Computed values

Formula & Symmetry & System & Method & Remark & Result \\
\hline
Gd2W4O15 & P21/c & - & r2SCAN meta-GGA & - & conduction-band effective mass normal to the (001) plane 5.7 m_e; electron mass parallel to the b-axis 7.9 m_e; me* along a 18 m_e \\
Ba2GeS4 & No. 40 & - & HSE06 hybrid DFT & - & computed minimum direct energy gap 3.893 eV \\
LiC5H3O4N2·H2O & No. 1 & - & r2SCAN and r2SCAN+rVV10 & - & highest polar longitudinal optical phonon frequency 3571 cm^-1 \\
Ag2As2HfO6 & No. 12 & holes & r2SCAN + spin-orbit coupling & - & thermoelectric power at 900 K and a carrier density of 1e+18 cm⁻³ 666 μV K⁻¹; thermoelectric power at 900 K and a carrier density of 1e+19 cm⁻³ 469 μV K⁻¹; thermoelectric power at 900 K and a carrier density of 1e+20 cm⁻³ 276 μV K⁻¹; thermoelectric power at 900 K and a carrier density of 1e+21 cm⁻³ 114 μV K⁻¹ \\
Ta5B6(010) on top of Nb3B4(001) & - & - & r2SCAN+rVV10 & - & closest atomic contact across the interface 2.35 Å \\
CaO11P4 & No. 64 & Li-on-Ca substitution & r2SCAN with HSE06 band edges & further charges may be stable & zero-phonon line for electron capture in charge state 0 4.84 eV; reorganization energy for electron capture by the q = 0 defect 1.58 eV; average phonon energy ⟨ħω⟩ for electron trapping at a defect of charge 0 96 meV; lower-bound estimate of the Huang–Rhys parameter S for electron trapping in charge state 0 16.5; classical activation energy for non-radiative electron capture by a centre of charge 0 1.67 eV; luminescence band maximum for radiative capture of an electron by the defect with charge 0 3.25 eV \\
gallium niobium sulfide GaNbS2 & No. 187 & - & r2SCAN meta-GGA & - & interband ε2 at 0.5 eV 25; interband ε2 at 0.75 eV 35; interband ε2 at 1 eV 39; interband ε2 at 1.25 eV 15; interband ε2 at 1.5 eV 8.0; interband ε2 at 2 eV 5.7 \\
Mo2SSeTe2 & No. 8 & atomically thin sheet, 3 layers & HSE06+D3 & - & computed minimum direct energy gap 1.439 eV \\
zinc hexafluorostannate & No. 148 & O-on-F substitution & r2SCAN with HSE06 band edges & - & (0/-1) CTL above the VBM 4.00 eV; (0/-1) CTL below the CBM 2.35 eV \\
C-type dysprosium oxide & - & interstitial W atom & DD-RSH-CAM & further charges may be stable & spectral width of the emission at T = 300 K (e⁻ capture, initial q = +4) 0.71 eV \\
trinickel tetrasulfide & No. 166 & - & rev-vdW-DF2 & - & mean density of states in a window of roughly ±0.2 eV centred on EF 0.418 states/eV per atom \\
Ge2MoSi2Zr3 & No. 25 & - & PET-OMAD-S (machine-learned potential) & - & lowest Γ-point phonon frequency excluding acoustic modes (imaginary reported as negative) 34.37 cm^-1 \\